monoclinic Bi4 In1 S7 in Cm, #8 by r2SCAN+rVV10 -> hull distance 76 meV atom⁻¹, atomization energy per atom 3.30 eV/atom, electronic density of states at the Fermi level N(E_F) 0.38 per eV per atom, band value of the electronic specific heat coefficient 10.9 mJ/(mol K²), mass per unit volume 6.58 g/cm^3, formation enthalpy with spin-orbit coupling -0.362 eV/atom
rhombohedral N2 Ni3 Y3 Zn2 in R-3m, #166 by PBEsol+DMFT -> coefficient of the T-linear term in the electronic heat capacity 12.24 mJ/(mol K²)
cubic Cr1 Fe1 Si2 in Fm-3m, #225 by PBEsol+DMFT -> coefficient of the T-linear term in the electronic heat capacity 18.208 mJ/(mol K²)
orthorhombic Cl2 O1 Ru1 in Immm, #71 by PBEsol+DMFT -> coefficient of the T-linear term in the electronic heat capacity 2.916 mJ/(mol K²)